Computed values

Crystal, Symmetry, Functional, Remark, Result
Mg3HgSe4, P-43m, rev-vdW-DF2, -, unit-cell volume 224.4 Å³; number of atoms in the cell 8; volume per atom 28.05 Å³
MnPdAs, "P-62m, #189", r²SCAN, -, unit-cell volume 145.3 Å³; number of atoms in the cell 9
HgTa2O6, "Imm2, #44", r²SCAN+rVV10, -, unit-cell volume 233.2 Å³; number of atoms in the cell 18
MoSSe, "P-3m1, #164", LDA, -, unit-cell volume 218.9 Å³; number of atoms in the cell 12; volume per atom 18.24 Å³
ScGa3Al2N6, C222, PBEsol, -, unit-cell volume (24 atoms) 276.5 Å³
AlGeO3, "P-31m, #162", HSEsol, -, unit-cell volume 114.3 Å³; number of atoms in the cell 10; volume per atom 11.43 Å³
AgInTeS, "I212121, #24", PBEsol, -, unit-cell volume (Z = 4) 448.6 Å³
K2AgMnBr6, "C2/m, #12", r²SCAN+U+rVV10, -, unit-cell volume (20 atoms) 580.8 Å³
HfTiGe2C4, "P3m1, #156", HSE06, -, unit-cell volume 106.0 Å³; number of formula units Z 1
LaZn2PN4, "I-42m, #121", r²SCAN+rVV10, -, unit-cell volume 189.1 Å³; number of formula units Z 2
Y2MnPd4As3, "P-4m2, #115", PBEsol, -, unit-cell volume (10 atoms) 178.6 Å³
CdZnSeTe, P3m1, PBEsol, -, unit-cell volume 112.3 Å³; number of formula units Z 1
MnAlSi, P4/nmm, PBE, -, unit-cell volume (12 atoms) 147.0 Å³
Rh3Te2, Cmcm, r²SCAN, -, unit-cell volume 360.6 Å³; number of atoms in the cell 20
SrCaMgGa, "F-43m, #216", SevenNet-0 (machine-learned potential), -, unit-cell volume 477.3 Å³; number of atoms in the cell 16; volume per atom 29.83 Å³
Y6FeSe2, "P-62m, #189", r²SCAN, -, unit-cell volume 225.5 Å³; number of atoms in the cell 9; volume per atom 25.05 Å³
Hg3Zn2Te5, I-4m2, Stillinger-Weber (force field), -, unit-cell volume 629.0 Å³; number of formula units Z 2; volume per atom 31.45 Å³
LaNi2NO5, "P1, #1", r²SCAN+U, -, unit-cell volume 907.9 Å³; number of atoms in the cell 72
VCl, "Fm-3m, #225", SCAN, not the ground state, unit-cell volume 149.2 Å³; number of atoms in the cell 8; volume per atom 18.65 Å³
ordered InSe0.5S0.5, "Pmn21, #31", r²SCAN+D3(BJ)-ATM+SOC, -, unit-cell volume 452.0 Å³; number of atoms in the cell 16
SrHfO3, R3m, RPBE, -, "unit-cell volume (hexagonal axes, 15 atoms) 220.9 Å³"
Y2Co2In, "P4/mbm, #127", r²SCAN, doubtful: it relaxed to a cell whose proportions differ from the given one's by over 8%, unit-cell volume (Z = 2) 206.0 Å³
BiSb2Se5, "C2/m, #12", r²SCAN+rVV10, -, unit-cell volume 942.7 Å³; number of formula units Z 4; volume per atom 29.46 Å³
W3P, "I-4, #82", r²SCAN, -, unit-cell volume 467.8 Å³; number of atoms in the cell 32
Bi3InTe6, R3m, r²SCAN+rVV10, -, unit-cell volume (hexagonal axes) 1021 Å³; number of formula units Z 3
VRu, "P4/nmm, #129", LAK, -, unit-cell volume (4 atoms) 56.01 Å³; volume per atom 14.00 Å³
KF (potassium fluoride), "Fm-3m, #225", HSE06, -, unit-cell volume 154.7 Å³; number of atoms in the cell 8
AcLaTl2Se2S2, "P2/m, #10", r²SCAN, -, unit-cell volume 256.4 Å³; number of atoms in the cell 8
NiTi11O24, "Cmmm, #65", r²SCAN+U, -, unit-cell volume (72 atoms) 742.3 Å³
W2Ta, "Fmmm, #69", PET-OMat-S (machine-learned potential), -, unit-cell volume (12 atoms) 201.1 Å³
PtIn, R-3m, MS-B86bl, -, unit-cell volume (hexagonal axes) 105.4 Å³; number of formula units Z 3
CsThSe2, "P63/mmc, #194", r²SCAN+rVV10, -, unit-cell volume 265.3 Å³; number of formula units Z 2